DFT results

When TiN(001) on ZnO(10−10) (wurtzite structure) is calculated with r2SCAN+rVV10 with HSE06 band edges, the Schottky barrier height for electrons is -0.59 eV.

We ran r2SCAN with HSE06 band edges on rhodium germanide/3C-SiC(110) (remark: this method failed its lab check) and found that its Schottky barrier height for electrons is 0.80 eV and its Schottky barrier height for holes is 1.42 eV.

We ran r2SCAN+rVV10 with HSE06 band edges on monolayer gallium telluride/ruthenium dioxide (110) (remark: this method failed a lab check: a barrier's change between two contacts, against spectra) and found that its Schottky barrier height for electrons is 1.40 eV and its Schottky barrier height for holes is 0.723 eV.

When iridium/aluminum nitride (0001) is calculated with r2SCAN with HSE06 band edges (remark: this method failed its lab check), the Schottky barrier height for electrons is 3.40 eV and the Schottky barrier height for holes is 2.21 eV.

When nickel disilicide/aluminum antimonide (110) is calculated with r2SCAN with HSE06 band edges (remark: this method failed a lab check: a barrier's change between two contacts on one III–V crystal; this method failed a lab check: a barrier's change between two nitrides or other such compounds on Si or Ge), the Schottky barrier height for electrons is 0.910 eV and the Schottky barrier height for holes is 0.661 eV.

When Fm-3m Ag(110) on I222 Ag2BaSnSe4(001), fit 2 is calculated with r2SCAN+rVV10 with HSE06 band edges (remark: this method failed a lab check: a barrier's change between two metals on one substrate), the Schottky barrier height for electrons is 0.660 eV and the Schottky barrier height for holes is 0.213 eV.

When a film of tetragonal tungsten disilicide (001) on orthorhombic Pb2OClF(010) is calculated with r2SCAN+rVV10 with HSE06 band edges (remark: this method failed a lab check: a barrier's change between two metals on one substrate), the Schottky barrier height for electrons is 0.799 eV and the Schottky barrier height for holes is 2.54 eV.

When a film of hexagonal YCu5(10-10) on cubic barium stannate (100) is calculated with r2SCAN+rVV10 with HSE06 band edges (remark: this method failed a lab check: a barrier's change between two metals on one substrate), the Schottky barrier height for electrons is -0.744 eV and the Schottky barrier height for holes is 3.33 eV.

When chromium diboride/4H-SiC(0001) is calculated with r2SCAN with HSE06 band edges (remark: this method failed its lab check), the Schottky barrier height for electrons is 0.94 eV and the Schottky barrier height for holes is 2.19 eV.

When gold(001)/zircon-type zirconium silicate (100) is calculated with r2SCAN+rVV10 with HSE06 band edges, the Schottky barrier height for electrons is 2.56 eV.

We ran r2SCAN with hybrid band edges on amorphous dysprosium orthogallate/gallium nitride (remark: a learned potential made the glass; this method failed a lab check: barrier for electrons; 4f levels left out) and found that its CBO (DyGaO3 relative to GaN) is 0.971 eV.

We ran r2SCAN with HSE06 band edges on ZrNi2Ga/Ga2AsP(110) (remark: this method failed its lab check) and found that its Schottky barrier height for electrons is 0.98 eV and its Schottky barrier height for holes is 0.83 eV.